DFT results

* ordered In0.25Al0.75N (Cm), Al_In–In_Al double antisite, charge: 0: DFT (r2SCAN) antisite pair formation energy (nearby sites) -0.86 eV
* Cr2Ti2CN3 (R-3m), neutral C antisite on the N site (next to 6 Ti), 32-atom host supercell: HISS total spin magnetic moment of the cell 20.3 μ_B, maximum local spin moment 2.653 μ_B
* Im-3m Li(111) on P63/mmc Os(0001): r²SCAN+rVV10 work of separation 2.75 J/m^2, shortest interatomic distance across the interface 2.63 Å, contact potential difference Φ(Li) − Φ(Os) -2.56 eV
* Al2ZnNi2 (P4/mbm): DFT (r2SCAN) absorptive part of the interband relative permittivity at 0.5 eV 38, absorptive part of the interband relative permittivity at 0.75 eV 21, absorptive part of the interband relative permittivity at 1 eV 17, absorptive part of the interband relative permittivity at 1.25 eV 25, absorptive part of the interband relative permittivity at 1.5 eV 35, absorptive part of the interband relative permittivity at 2 eV 23
* ZnNaK2F6 (I4/m), Cd substitutional on Zn, site fraction 1/4: hybrid DFT (HSE06) (remark: doubtful: the cell isn't fully relaxed) density of states within about 0.4 eV of the Fermi energy 0.448 states/eV per atom
* Sr2ScAu4Ga3 (P-4m2): DFT (r2SCAN) modulus of rigidity 25.2 GPa, Young's modulus (Y) 68.0 GPa, Poisson's ratio 0.35, crystallographic density Dx 9.14 g/cc, bulk modulus 75.6 GPa, A^U 0.35
* Pt9CuSn2 (P4/mmm): DFT (r2SCAN) N(EF) including spin-orbit coupling 0.70 per eV per atom
* Ni2YSbO6 (R3): r²SCAN+U effective hole mass parallel to the ab plane 8.2 m_e, hole mass parallel to the c-axis 6.1 m_e
* PdCuS2 (Pmna): DFT (r2SCAN) absorption cross section per unit volume of a small sphere in water from 400 to 700 nm 15 μm²/μm³, absorption cross section per unit volume of a small sphere in water from 700 to 1350 nm 5.8 μm²/μm³
* SnAg7Se6 (R3): DFT (r2SCAN) nearest-neighbour Ag–Se distance 2.64 Å, nearest-neighbour Sn–Se distance 2.73 Å
* CrLaOS2 (Pnma): DFT (r2SCAN) αa (300 K) 9.4 ppm/K, linear thermal expansion coefficient αb at 300 K 9.3 ppm/K, coefficient of thermal expansion (CTE) in the c direction at 300 K 10.6 ppm/K
* W3Ba2O10 (C2/m): r²SCAN+U maximum sphere-projected spin moment 0.40 μ_B